DFT results

formula & symmetry & theory & result \\
\hline
Nb-Mo compound NbMo & No. 221 & SevenNet-l3i5 (machine-learned potential) & cell volume V (2 atoms) 34.14 Å³ \\
RbZnAlAs2 & I-4m2 & r2SCAN & unit-cell volume 247.5 Å³; number of atoms in the cell 10 \\
K2FeSe2 & Ibam & PET-OMat-S (machine-learned potential) & unit cell volume (20 atoms) 598.2 Å³ \\
titanium aluminum tantalum oxide (TiAlTa$_{2}$O$_{8}$) & No. 82 & PBEsol & cell volume V 236.5 Å³; number of atoms in the cell 24 \\